First-principles data

According to r2SCAN, Os₂BaLi₂O₇ (#139) has a total magnetic moment of 0.00 μB per formula unit.
At the PBEsol+SOC level, V₂Se₅ (#11) (remark: another spin order may be lower) shows a total magnetic moment per formula unit of 1.24 μB.
According to r2SCAN, AuLiNa₂S₂ (#72) has a net moment per formula unit of 0.00 μB.
According to PBEsol, Heusler AlZrNi₂ has a total spin moment of 0.00 μB per formula unit.
At the r2SCAN level, RhZr₂Y (#99) shows a magnetic moment per formula unit of 0.75 μB.
At the r2SCAN level, SrGeN2 (Pbca) shows a total spin moment of 0.00 μB/formula unit.
At the r2SCAN+rVV10 level, Cu₃Bi₂Cs₃O₆ (#166) shows a total magnetic moment of 0.00 μB/formula unit.
According to r2SCAN+rVV10, TaZrN₂ (#123) has a magnetic moment per formula unit of 0.00 μB.
At the DD-r2SCANH level, CrFCl₂ (#71) (remark: other calculations of this phase find no net moment) shows a total magnetic moment of 3.0 μB per formula unit.
At the SCAN+rVV10 level, SnNi₇ (#187) shows a net moment of 3.81 μB/formula unit.
According to HSE06, LiFe5O8 (R3m) has a total moment μ_tot of 10.00 μB per formula unit.
At the r2SCAN level, PtPaGe (#216) shows a net magnetic moment of 0.91 μB/formula unit.
At the r2SCAN+rVV10 level, GaLa₂I₂ (#164) shows a total moment μ_tot of 0.00 μB per formula unit.
At the r2SCAN level, NiYbH₆ (#166) (remark: the magnetic order is undecided) shows a magnetic moment per formula unit of 0.07 μB.
According to PBEsol, PdFe₂Mn₃ (#156) (remark: not the ground state; doubtful) has a total magnetic moment of 2.38 μB per formula unit.
At the HSE06+D3 level, Ge₂As₂S₆ClF (#143) shows a magnetic moment of 0.00 μB/formula unit.
According to SCAN, C14 Fe₂Ti (remark: doubtful) has a total spin moment of 3.37 μB/formula unit.
According to PBEsol, MnMoB₈ (#10) (remark: another spin order may be lower) has a magnetic moment of 0.61 μB/formula unit.
According to PBEsol, PdPtFeMn (#44) has a total spin moment of 0.00 μB/formula unit.
According to r2SCAN, GdCu(SeO3)2Cl (P-1) has a total magnetic moment of 0.00 μB per formula unit.
According to r2SCAN, TiPt5Be4 (P4/mmm) has a total magnetic moment per formula unit of 0.00 μB.
According to r2SCAN, CoFe₅TiSc₂ (#164) has a total spin moment per formula unit of 10.00 μB.
According to r2SCAN, SrAlF5 (I4/m) has a magnetic moment of 0.00 μB per formula unit.
At the r2SCAN+rVV10 level, Cu₄BaS₄ (#164) shows a total magnetic moment of 0.00 μB per formula unit.
According to rev-vdW-DF2, MgSbTe₂I (#166) has a total spin moment of 0.00 μB per formula unit.
At the r2SCAN level, cubic strontium zirconium oxide (#221) shows a net magnetic moment of 0.00 μB per formula unit.
According to r2SCAN, Nb₃Ta₃Ba₅CsO₁₈ (#25) has a total spin moment of 0.00 μB/formula unit.
According to r2SCAN, CoLi₂OS (#123) has a net moment of 0.00 μB/formula unit.
At the r2SCAN+rVV10 level, PtCs₆SeI₂ (#129) shows a total magnetic moment of 0.00 μB per formula unit.
According to r2SCAN, Nb10ZnAl4 (I4/m) has a total moment μ_tot of 3.87 μB per formula unit.
According to r2SCAN, NiBa₂O₄ (#139) (remark: the magnetic order is undecided) has a total spin moment per formula unit of 0.74 μB.
At the r2SCAN+U+rVV10 level, Cs2SrVI6 (Fm-3m) shows a net moment of 0.00 μB/formula unit.